Simulation summary

According to r2SCAN, the 237Np Mössbauer spectrum of NpTiS3 (Pnma) has a Np Mössbauer isomer shift with respect to NpAl2 of 27 mm/s.
At the r2SCAN level, recoil-free γ-ray resonance absorption by neptunium-237 in Np2ClF6 (Immm) shows a Np Mössbauer isomer shift with respect to NpAl2 of 16 mm/s.
At the r2SCAN level, recoil-free γ-ray resonance absorption by neptunium-237 in K2PaNpO6 (Fm-3m) shows a Np Mössbauer isomer shift with respect to NpAl2 of -38 mm/s.
According to r2SCAN, recoil-free γ-ray resonance absorption by neptunium-237 in GdNpPO (Pmc21) has a Np Mössbauer isomer shift with respect to NpAl2 of 15 mm/s.